## Gd2Mn2O7 (Imma)
classical Monte Carlo in a field (on HSE06's couplings and r2SCAN+U's moments) results
peak isothermal entropy change per unit volume in a 5 T field: 113 mJ/(cm³ K)
maximum magnetocaloric entropy change per unit mass at 5 T: 15.8 J/(kg K)